rhombohedral C2CaCdO6 (R-3) by PET-OMAD-S (machine-learned potential) => cell volume (hexagonal axes) 353.5 Å³, number of atoms in the cell 30
TiNb2V2N5 (P3m1) by r2SCAN meta-GGA => cell volume 97.18 Å³, number of atoms in the cell 10
trigonal FePd2 (P-3m1) by r2SCAN meta-GGA => cell volume (3 atoms) 42.60 Å³
trigonal In8MoSSe6 (P3m1) by rVV10 => cell volume 470.0 Å³, number of formula units Z 1